DFT results

Sc4ZrN5 (space group #71) by isotropic Eliashberg theory in r²SCAN → superconducting transition temperature from isotropic Eliashberg theory 0.0 K
YZrNi2P2 (space group #194) by isotropic Eliashberg theory in r²SCAN → superconducting transition temperature from isotropic Eliashberg theory 0.0 K
ScHfGe4 (space group #38) by isotropic Eliashberg theory in r²SCAN → superconducting transition temperature from isotropic Eliashberg theory 0.0 K
ZrTaTe6 (space group #6), spin-orbit: if heavy by Eliashberg theory (on r²SCAN's linear response, with PBEsol's spin-orbit correction) → superconducting transition temperature from isotropic Eliashberg theory 0.3 K, anisotropic Migdal–Eliashberg critical temperature Tc (r²SCAN, SOC-corrected where applicable) 0.7 K, electron-phonon interaction constant λ 0.43, logarithmic moment ω_log of the Eliashberg spectral function at the r2SCAN level, after any spin-orbit correction 10.5 meV, r2SCAN electronic specific heat coefficient γ, including any spin-orbit correction 7.21 mJ/(mol K²), London magnetic penetration depth of the defect-free crystal (r2SCAN plus any SOC correction) 60 nm
La3ZrO (space group #221) by isotropic Eliashberg theory in r²SCAN → superconducting transition temperature from isotropic Eliashberg theory 2.8 K
PaSn4 (space group #87) by isotropic Eliashberg theory in PBEsol → superconducting transition temperature from isotropic Eliashberg theory 0.0 K